[DFT-PBEsol] Mn4TiZr in F-43m: heat of formation = -0.20 eV/atom
[DFT-HSE06] TlHgRbCl6 in P312, (11-20) slab, 13.6 Å thin film: computed direct gap E_g,dir = 3.616 eV
[DFT-r2SCAN] Sr4Ag2O in I4/mmm: unscreened intraband plasma energy = 3.07 eV, minimum unscreened ħω_p over polarizations = 1.87 eV, ħω of the lowest plasmon = 2.67 eV, energy width of the transparent range above the plasmon = 0.05 eV, quasi-static Q_LSPR (−ε_1/ε_2) at 633 nm = 0.94, solar absorptance of an opaque sample = 43 %
[DFT-r2SCAN] Hg2LiRbF8 in P-1: effective mass of holes at an angle of 5° to [110] = 5.5 m_e, effective mass of holes at an angle of 23° to [1−10] = 32 m_e
[DFT-r2SCAN] CuRh5Fe4 in P4/mmm: electronic density of states at the Fermi level N(E_F) = 0.38 per eV per atom
[r2SCAN+rVV10] germanium(IV) selenide in Fdd2: mean Bader effective charge Q_B of Ge = 1.02 e, mean Bader effective charge Q_B of Se = -0.51 e
[DFT-r2SCAN] RuSb2O6 in P42/mnm: V/N = 11.7 Å^3/atom
[DFT-HSE06] AgZrGe2 in P4/nmm: lowest zone-centre optic mode frequency (negative when imaginary) = 76.69 1/cm
[r2SCAN+rVV10] ZrZnSr2Se5 in Cmc21: computed bandgap energy = 0.79 eV
[DFT-r2SCAN] AlCuFe in P4/nmm: largest atom-resolved magnetic moment = 2.48 Bohr magnetons, saturation magnetization = 0.73 T, abs(P(E_F)) = 33 %, ferromagnetic stabilization energy relative to the lowest competing magnetic order = 9 meV per magnetic atom
[r2SCAN with the coupling to phonons] Al2GaTi in I4/mmm: Sommerfeld coefficient γ (r2SCAN, SOC-corrected where applicable) = 4.03 mJ/(mol K²)
[r2SCAN with spin–orbit coupling] Ag3PTe4 in Pmn21 (remark: The undoped crystal's own electrons and holes change the coefficient by 10 μV/K or more up to 10¹⁸ per cm³ at 300 K, up to 10¹⁹ at 600 K and up to 10²⁰ at 900 K, and the second set's often at heavier doping and lower temperature too. Those values hang on the gap, and on giving electrons and holes the same relaxation time. r2SCAN usually makes a gap too narrow. HSE06 gives these bands a gap of 0.52 eV): intrinsic S at 600 K = -13 μV K⁻¹, intrinsic S at 900 K = 5 μV K⁻¹
[DFT-r2SCAN] LaPuH5 in Cc: effective electron mass at 2° to the a* axis = 2.4 m_e, effective mass of electrons at an angle of 2° to the crystallographic c axis = 3.0 m_e, electron effective mass along b = 5.2 m_e
[DFT-r2SCAN] α-strontium monoaluminate (remark: without LO-TO splitting): top zone-centre optical mode = 898 1/cm
[DFT-r2SCAN] CdK3F6 in P21/c: mean Bader effective charge Q_B of K = 0.90 e, mean Bader effective charge Q_B of Cd = 1.63 e, mean Bader effective charge Q_B of F = -0.72 e
[AM05] RbHS in Cmcm: lowest zone-centre optic mode frequency (negative when imaginary) = 40.71 1/cm, relative permittivity ε_r (electronic contribution, averaged over directions) = 2.805, static refractive index n(0) averaged over directions = 1.675